Calculated properties

Compound; Symmetry; Functional; Theoretical band-gap energy [eV]
Ba6HfSn3O14; Amm2; WC; 2.51